Simulation summary

r²SCAN gives Ca6AuIn5 (No. 65) a L* of 81, a colour parameter a* of 3, a b* (CIELAB color) of 5 and a C*_ab of 6. r²SCAN predicts that TcAlSi (No. 129) has a mass per unit volume of 6.33 g/cm3, an E_compound − E_competing phases of -127 meV atom⁻¹ and an atomization energy per atom of 5.52 eV atom⁻¹. r²SCAN gives Ca2Ru3O8 (No. 12) a bandgap pressure coefficient α_P of -13.0 meV/GPa, a calculated volume deformation potential of the band gap a_V of 1.74 eV, a calculated volume deformation potential of the minimum direct band gap of 1.90 eV, a d ln M/d ln V of 0.12 and a bulk modulus −V(∂P/∂V) of 134 GPa. r²SCAN+rVV10 predicts that Y6Bi3TeSe2 (C2/m) has a distance between the nearest yttrium and selenium atoms of 2.95 Å, a distance between the nearest yttrium and bismuth atoms of 3.04 Å and a distance between the nearest yttrium and tellurium atoms of 3.06 Å. GGA-PBEsol gives RbK2Br3 (No. 1) an incompressibility of 15 GPa. r²SCAN predicts that NaBi2TaO6 (R3) (+3% biaxial strain in the (10-10) plane) (remark: without LO-TO splitting) has a highest Γ-point phonon frequency of 729 cm⁻¹. HSE06 with spin–orbit coupling gives ordered Cd0.2Zn0.8Se (No. 160) a Seebeck coefficient at zero doping and 900 K with 1/τ(E) ∝ DOS(E) of -1001 μV K⁻¹. GGA-PBEsol predicts that CaMn2Si2N (No. 139) (remark: not the ground state) has a min. optical phonon freq. at Γ (imag. as negative) of 140.5 cm⁻¹. r²SCAN+rVV10 predicts that Ba2SrB2S6 (C2/m) has an rms displacement of B along the a axis at 298 K of 0.099 Å, an rms displacement of B along the b axis at 298 K of 0.106 Å, an rms vibrational amplitude of boron in the c direction at 298 K of 0.112 Å, an rms displacement of S along the a axis at 298 K of 0.118 Å, an rms displacement of S along the b axis at 298 K of 0.124 Å and an rms vibrational amplitude of sulfur in the c direction at 298 K of 0.149 Å. r²SCAN+U+rVV10 gives BiMnCl6 (No. 5) a single-layer electron affinity of 6.82 eV, a net magnetic moment of the monolayer of 4 μB per formula unit, a layer thickness z_max − z_min from atomic coordinates of 2.94 Å, a layer-to-layer distance in the crystal of 5.74 Å and a shortest distance between atoms in adjacent layers of 3.56 Å. HSE gives C3H2K2O5 (No. 14) a calculated minimum direct band gap of 6.69 eV and a calculated electronic band gap E_g with SOC included of 6.64 eV. r²SCAN predicts that CaGdCuSe2S (Cmcm) has a magnetization M of 0.00 μ_B/atom.